Task: estimate the DFT-PBEsol result for CN2O3Ti12 (Cmm2) (pressure: 10 GPa).
Answer: V/N 11.6 Å³ per atom